When SrY2Zn6 [P6/mmm] is calculated with r2SCAN, the unit cell volume is 191.1 Å³, the number of atoms in the cell is 9 and the volume per atom is 21.23 Å³.
We ran MACE-MPA-0 (machine-learned potential) on CsKNa2Te2 [Pmma] and found that its unit cell volume is 459.7 Å³ and its number of formula units Z is 2.
We ran LAK on B2 ScAg [Pm-3m] and found that its unit cell volume (Z = 1) is 42.22 Å³.
When GeSi5 [Imm2] is calculated with GFN1-xTB (tight binding), the unit cell volume is 268.5 Å³ and the number of atoms in the cell is 12.
We ran r2SCAN+rVV10 on Ta3W2Mo4 [P-3m1] and found that its unit cell volume (Z = 1) is 145.8 Å³.
When CuCd [Pm-3m] is calculated with optB88-vdW, the unit cell volume is 32.67 Å³ and the number of formula units Z is 1.
When Zn3TeSe2 [P3m1] is calculated with r2SCAN+rVV10, the unit cell volume is 145.7 Å³ and the number of atoms in the cell is 6.
When Y2IrO6 [P21/c] is calculated with r2SCAN, the unit cell volume is 234.5 Å³, the number of formula units Z is 2 and the volume per atom is 13.03 Å³.
We ran PET-MAD-S 1.6 (machine-learned potential) on Hg2NCl [P6_3/mmc] and found that its unit cell volume is 423.5 Å³, its number of formula units Z is 4 and its volume per atom is 26.47 Å³.
When K5AuBi2 [R-3m] is calculated with PBEsol, the unit cell volume (hexagonal axes) is 904.4 Å³ and the number of formula units Z is 3.
We ran r2SCAN on CrB-type YSi and found that its unit cell volume (Z = 4) is 173.8 Å³.
When Ti2Fe2Ir2ZnSi [P-4m2] is calculated with r2SCAN, the unit cell volume (8 atoms) is 102.7 Å³ and the volume per atom is 12.84 Å³.